{"formula": "calcium manganese oxide (Ca4MnO5)", "sg": "#12", "xc": "HSE", "computed lowest direct bandgap [eV]": 4.38}
{"formula": "KPaS3", "sg": "R-3", "xc": "r²SCAN+rVV10", "computed lowest direct bandgap [eV]": 2.12, "bandgap calculated with spin–orbit coupling (SOC) [eV]": 1.92}